Simulation summary

Task: estimate the r2SCAN meta-GGA result for orthorhombic RhCo₂S₄ (Imma, #74).
Answer: largest atom-resolved magnetic moment 2.07 μB, saturation magnetic polarisation J_s 0.00 T and magnetic energy difference ΔE = E_other − E_FM (lowest-energy other order) -107 meV per magnetic atom

Task: estimate the r2SCAN+rVV10 result for recoil-free γ-ray resonance absorption by neptunium-237 in monoclinic Np₂MgRb₂Se₆ (C2/m, #12).
Answer: δ_IS (Np, rel. to NpAl₂) -2 mm/s

Task: estimate the r2SCAN+U result for a tetragonal TaTi₁₅O₃₂(0 0 1) slab (P4̄m2, #115) (outermost layer 4 O, subsurface 4 Ti, 4 O, 4 O and Ti₃Ta and, on the other side, outermost layer 4 O, subsurface 4 Ti, 4 O, 4 O, 4 Ti, 4 O, 4 O and Ti₃Ta).
Answer: avg. surface energy γ_s 1.28 J/m2 and mean tensile surface stress averaged over in-plane directions 2.5 N/m

Task: estimate the r2SCAN meta-GGA result for tetragonal Pd₁₅Mg₄Sc (P4/mmm, #123).
Answer: imaginary part of the interband dielectric function at 3 eV 10 and imaginary part of the interband dielectric function at 5 eV 5.3

Task: estimate the r2SCAN+U+rVV10 result for CsCuInCl6 (C2).
Answer: mean atomic volume 30.7 Å^3/atom

Task: estimate the r2SCAN+rVV10 result for rhombohedral AgLa₃ (R3̄c, #167).
Answer: magnetization M 0.00 μB/atom

Task: estimate the r2SCAN meta-GGA result for BaGeSi (I41md).
Answer: calculated density 4.88 g/cm^3, E_hull (compound itself excluded from the hull) 70 meV atom⁻¹, cohesive energy 4.00 eV per atom and density of states at the Fermi level 0.33 per eV per atom

Q: What does r2SCAN meta-GGA give for tetragonal SnRh₂Cr (I4/mmm, #139) (ε_[110] = -2%, uniaxial)?
A: The mean atomic volume is 15.0 Å^3/atom.

Q: What does r2SCAN+rVV10 give for hexagonal Ba₃As₂P (P6̄2m, #189)?
A: The distance to the convex hull is 9 meV atom⁻¹, the cohesive energy is 4.01 eV per atom and the calculated density is 4.72 g/cm^3.

Q: What does r2SCAN meta-GGA give for tetragonal ordered YGa₄.₅Al₀.₅ (P4/mmm, #123)?
A: The lightness in the CIE L*a*b* color space is 91, the a* coordinate in CIELAB color space is 0.00, the b* (CIELAB color) is 0.00 and the colour coordinate C* (CIELAB) is 0.00.

Q: What does MACE-MPA-0 (machine-learned potential) give for Fe3Si (Fm-3m) (-3.6% uniaxial strain along [110]) (remark: without LO-TO splitting)?
A: The ω_max(Γ) is 319 cm-1.

Task: estimate the r2SCAN meta-GGA result for cubic perovskite neodymium aluminate (Pm3̄m, #221) (remark: 4f moments left out).
Answer: magnetization M 0.00 μB/atom

Q: What does r2SCAN meta-GGA give for monoclinic Cs₂TeO₂F₄ (C2/m, #12)?
A: The V_zz(O) is 18.0 ×10²¹ V/m², the quadrupole asymmetry parameter for oxygen is 0.00, the modulus of the oxygen nuclear quadrupole coupling e²Qq/h is 11.1 MHz, the highest-frequency O NQR line is 3.34 MHz, the V_zz(F) is 14.2 ×10²¹ V/m² and the quadrupole asymmetry parameter for fluorine is 0.21.

Q: What does mBEEF give for trigonal GaAl₂Pt₉ (P3̄m1, #164)?
A: The density of electronic states g(E) within roughly 0.4 eV on either side of the Fermi level is 0.507 states/eV per atom and the mixing enthalpy with respect to Pm3̄m Pt₃Al and Pm3̄m Pt₃Ga is 1.853 meV atom⁻¹.

Q: What does r2SCAN meta-GGA give for orthorhombic BiAg₅S₄ (Immm, #71)?
A: The mean Ag Bader volume is 21.0 Å³, the mean Bi Bader volume is 21.1 Å³ and the mean S Bader volume is 22.5 Å³.

Q: What does r2SCAN+rVV10 give for monoclinic PtMn₂Se₆ (C2/m, #12)?
A: The average on-site force constant of Mn is 171 N/m, the average on-site force constant of Pt is 289 N/m and the average on-site force constant of Se is 125 N/m.

Q: What does HSE06+D3 give for tetragonal ordered Mg₀.₂₅Cd₀.₇₅At₂ (I4̄2m, #121)?
A: The maximum phonon frequency at Γ (simulation cell) is 265.2 cm-1 and the mixing enthalpy with respect to P42/nmc MgAt₂ and P42/nmc CdAt₂ is 0.400 meV atom⁻¹.

Q: What does r2SCAN meta-GGA give for tetragonal Rh₁₂MnCr₃ (P4/mmm, #123)?
A: The electronic DOS at the Fermi energy is 1.05 per eV per atom.

Q: What does r2SCAN meta-GGA give for recoil-free γ-ray resonance absorption by tin-119 in orthorhombic SnY₂ (Pnma, #62)?
A: The δ(Sn) relative to CaSnO₃ or SnO₂ is 1.74 mm/s, the electric quadrupole splitting at the tin nucleus is -0.92 mm/s, the V_zz(Sn) is 10.6 ×10²¹ V/m² and the quadrupole asymmetry parameter for tin is 0.53.

Q: What does r2SCAN meta-GGA give for orthorhombic Al₃InP₂SbAs (Amm2, #38) (remark: without LO-TO splitting)?
A: The ω_max(Γ) is 387 cm-1.

Q: What does r2SCAN meta-GGA give for defect chalcopyrite zinc aluminum selenide?
A: The gravimetric heat capacity (T = 300 K) is 0.368 kJ/(kg K).

Q: What does r2SCAN meta-GGA give for orthorhombic Ga₅Pt₄La₂ (Fmmm, #69)?
A: The Re ε_r at 633 nm wavelength is 1.6 and the imaginary permittivity ε″ at 633 nm is 16.

Task: estimate the r2SCAN + spin-orbit coupling result for p-type conduction in monoclinic calcium hydroxide (P2₁/c, #14).
Answer: Seebeck coefficient S at T = 600 K and doping concentration 1e+18 cm⁻³ 803 μV K⁻¹, Seebeck coefficient S at T = 600 K and doping concentration 1e+19 cm⁻³ 605 μV K⁻¹, Seebeck coefficient S at T = 600 K and doping concentration 1e+20 cm⁻³ 407 μV K⁻¹ and Seebeck coefficient S at T = 600 K and doping concentration 1e+21 cm⁻³ 211 μV K⁻¹

Q: What does r2SCAN+rVV10 with HSE06 band edges give for Fm-3m NbN(100) on Pmn21 Cu2CdSiS4(010) (remark: this method failed a lab check: a barrier's change between two metals on one substrate)?
A: The n-type SBH is 0.40 eV and the p-type SBH is 1.96 eV.